{"compound": "Hg3SSe2", "space_group": "I-4m2", "method": "PBEsol+D3(BJ)", "unit-cell volume (12 atoms) [Å³]": 324.4}